First-principles data

Co1 In4 Ni3 (space group No. 229) by PBEsol → unit-cell volume 237.8 Å³, number of atoms in the cell 16
Gd1 Pd1 (space group No. 63) by r²SCAN+D3 → unit-cell volume (8 atoms) 178.9 Å³, volume per atom 22.36 Å³
Ag1 Au1 Li2 S4 Ti1 (space group No. 23) by PBEsol → unit-cell volume (Z = 2) 361.2 Å³
Al2 Ga2 N7 Sc3 (space group No. 107) by MACE-MPA-0 (machine-learned potential) → unit-cell volume (28 atoms) 289.3 Å³
NaAgAs2Te4 (space group C2/m) by r²SCAN+rVV10 → unit-cell volume 437.8 Å³, number of formula units Z 2
Hg1 Mg1 S2 (space group No. 8) by LDA → unit-cell volume (8 atoms) 167.3 Å³, volume per atom 20.91 Å³
LaGeSn (space group I-4m2) by PBE → unit-cell volume 333.7 Å³, number of formula units Z 4, volume per atom 27.81 Å³
Fe2 Mn1 Si1 (space group No. 123) by WC → unit-cell volume 44.36 Å³, number of formula units Z 1, volume per atom 11.09 Å³
O6 Sr2 Ti1 Zr1 (space group No. 225) by PBE → unit-cell volume 533.6 Å³, number of atoms in the cell 40, volume per atom 13.34 Å³
C1 Si4 Sn3 (space group No. 8) by GFN1-xTB (tight binding) (remark: doubtful: it relaxed to a cell whose proportions differ from the given one's by over 8%) → unit-cell volume 282.4 Å³, number of atoms in the cell 16, volume per atom 17.65 Å³
platinum (space group No. 225) by SevenNet-l3i5 (machine-learned potential) → unit-cell volume (4 atoms) 62.91 Å³
spinel zinc orthosilicate by PBEsol → unit-cell volume (56 atoms) 543.6 Å³, volume per atom 9.707 Å³
Ca1 F6 Ge1 (space group No. 148) by HSEsol+SOC → unit-cell volume (hexagonal axes) 371.6 Å³, number of formula units Z 3
As1 Cu1 In2 Te2 (space group No. 119) by HSE06 → unit-cell volume (Z = 2) 358.0 Å³, volume per atom 29.83 Å³
zinc-blende aluminium antimonide by PBEsol → unit-cell volume (8 atoms) 233.4 Å³
Ag5 Ca2 Pt5 (space group No. 47) by r2SCAN → unit-cell volume (12 atoms) 230.8 Å³, volume per atom 19.23 Å³